formula & symmetry & functional & result \\
\hline
Fe3Co4Si & I4/mmm & r2SCAN & volume of the unit cell (16 atoms) 179.4 Å³; volume per atom 11.21 Å³ \\
ferroelectric NbLiO$_3$ & R3c & PET-OMAD-S+D3(BJ) (machine-learned potential) & volume of the unit cell (hexagonal axes, Z = 6) 306.9 Å³ \\
ZrPbO$_3$ & P4mm & PET-OMAD-S+D3(BJ) (machine-learned potential) & volume of the unit cell 70.39 Å³; number of atoms in the cell 5 \\
SrCa(O2)2 & C2 & r2SCANh & volume of the unit cell 165.4 Å³; number of formula units Z 2 \\